Task: estimate the DFT-r2SCAN result for TmCuSi (P63/mmc).
Answer: phonon cutoff frequency 375 1/cm, phonon band center 178 1/cm, Debye temperature from the first moment of the phonon density of states 342 K, largest gap in the vibrational density of states (VDOS) 88 1/cm, ZPVE 33.1 meV per atom and gravimetric heat capacity at constant volume (298 K) 0.266 kJ/(kg K)

Q: What does DFT-r2SCAN give for CaHfO₃ (I4/mcm)?
A: The absolute value of eQV_zz/h at the hafnium nucleus is 384 MHz and the highest Hf NQR frequency is 82.3 MHz.

Q: What does DFT-r2SCAN give for Sc₂VNi₉ (P4/mmm)?
A: The volume is 11.8 Å3/atom.

Task: estimate the r2SCAN+rVV10 result for Mn₇As₃ (P6₃mc).
Answer: net magnetization 0.00 μ_B/atom

Task: estimate the DFT-PBEsol result for ordered Hf₁.₅Ti₀.₅Pd(110) surface (P4mm) (6.8 Å thick layer).
Answer: electronic DOS in a window of about ±0.2 eV centered on the Fermi energy 1.186 states/eV per atom

Q: What does r2SCAN+rVV10 give for amorphous (In₂O₃)₀.₅₆₂(SnO₂)₀.₃₄₄(ZnO)₀.₀₉₄ (remark: a learned potential made the glass)?
A: The density ρ is 6.74 g cm⁻³.

Task: estimate the DFT-r2SCAN result for ScRh₅Zn₄ (P4/mmm).
Answer: L* 76, colour parameter a* -1, CIE 1976 b* coordinate 3 and metric chroma C*_ab 3

Q: What does DFT-HSE06 give for CeCr₂VO₆ (R3)?
A: The largest sphere-integrated Cr moment magnitude is 2.42 Bohr magnetons, the largest sphere-integrated V moment magnitude is 1.58 Bohr magnetons and the largest sphere-integrated Ce moment magnitude is 0.93 Bohr magnetons.

Task: estimate the DFT-r2SCAN result for HfZrPt₂AlBi (I4̄) (uniaxially strained by +1% along [001]).
Answer: volume 21.3 Å3/atom

Task: estimate the EAM (force field) result for Co₂PtAl₃ (P3m1) (remark: doubtful: it relaxed to a cell whose proportions differ from the given one's by over 8%).
Answer: volume 14.3 Å3/atom

Task: estimate the r2SCAN+rVV10 result for a tetragonal InGaAs₂(112) [zincblende (110)]/tetragonal CdSnP₂(110) junction, coincidence cell 2.
Answer: work of separation 1.55 J m⁻², min. cross-interface atomic distance 2.35 angstrom and interface dipole barrier -0.10 eV

Task: estimate the DFT-HSE06 result for Be at the Ga position adjacent to a Ga vacancy in CuAu-I ordered In₀.₅Ga₀.₅As (ordered alloy) (remark: Be_Ga–v_Ga can rearrange into a lower defect).
Answer: total spin moment for q = -3 1 Bohr magnetons

Task: estimate the HSE06+SOC result for electrons in WMoS4 (P-3m1).
Answer: Seebeck coefficient at 600 K and a carrier concentration of 1e+18 cm⁻³ -646 μV/K, Seebeck coefficient at 600 K and a carrier concentration of 1e+19 cm⁻³ -449 μV/K, Seebeck coefficient at 600 K and a carrier concentration of 1e+20 cm⁻³ -258 μV/K and Seebeck coefficient at 600 K and a carrier concentration of 1e+21 cm⁻³ -104 μV/K

Q: What does r2SCAN+rVV10 give for La[B(OH)₄](SO₄)·H₂O (P1̄)?
A: The volume is 9.8 Å3/atom.

Task: estimate the DFT-r2SCAN result for BaMg₂PtGa (I4mm).
Answer: unscreened Drude plasma energy 4.37 eV, minimum Drude plasma frequency over polarization directions 4.21 eV, first (lowest) plasmon energy 10.00 eV, −Re(ε)/Im(ε) at a wavelength of 633 nm 0.87, solar absorptance α_s (opaque) 35 % and visible light transmittance of a 10 nm film 37 %

Q: What does r2SCAN+rVV10 give for La8Bi3Te4Se (R-3m)?
A: The volume is 34.0 Å3/atom.